First-principles data

Crystal	Space group	Method	Result
tetragonal BaCaTi2O6	P4mm, no. 99	MACE-MPA-0+D3(BJ) (machine-learned potential)	volume of the conventional unit cell 124.1 Å³; number of formula units Z 1; volume per atom 12.41 Å³
monoclinic V4GeSn3	Cm, no. 8	MACE-MPA-0 (machine-learned potential)	unit cell volume 311.3 Å³; number of formula units Z 2; volume per atom 19.46 Å³
KLi5H4At2	C222	r2SCAN	unit cell volume 422.2 Å³; number of formula units Z 2
rhombohedral GaN (gallium nitride)	R-3m, no. 166	r2SCAN	volume of the unit cell (hexagonal axes) 143.9 Å³; number of formula units Z 6; volume per atom 11.99 Å³
hexagonal ThIr2H2	P6/mmm, no. 191	r2SCAN+rVV10	cell volume 65.65 Å³; number of atoms in the cell 5; volume per atom 13.13 Å³
trigonal Au2Pt7	P-31m, no. 162	PBEsol	volume of the conventional unit cell 138.9 Å³; number of formula units Z 1
hexagonal MoNiGe	P-6m2, no. 187	SevenNet-0 (machine-learned potential)	conventional cell volume 41.62 Å³; number of atoms in the cell 3
orthorhombic Ca3TeSe2	Immm, no. 71	r2SCAN+rVV10	conventional cell volume (Z = 2) 334.1 Å³; volume per atom 27.84 Å³